Crystal & Space group & Functional & Result \\
\hline
NiO & P63/mmc & PET-OMat-S (machine-learned potential) & volume of the unit cell (4 atoms) 37.94 Å³ \\
Co$_3$Ir$_3$MoTi & Pm & PBE & volume of the unit cell 105.3 Å³; number of formula units Z 1 \\